crystal, space group, functional, volume of the conventional unit cell (Z = 1) [Å³]
Ta10Si6C, P-31m, PBEsol, 253.3